DFT results

GaO₇ScZn₄ (P6₃/mmc) by DFT (PBEsol) -> polycrystalline shear modulus in the Voigt-Reuss-Hill approximation 53.75 GPa, Hill-averaged Young's modulus 145.2 GPa, elastic tensor component C11 241.3 GPa, elastic tensor component C12 134.2 GPa, elastic tensor component C13 111.1 GPa
B₆GaO₁₈ScSr₆ (R3̄) by DFT (r2SCAN) -> average on-site force constant of Sr 121 N/m, average on-site force constant of Sc 238 N/m, average on-site force constant of Ga 281 N/m, average on-site force constant of B 616 N/m, average on-site force constant of O 305 N/m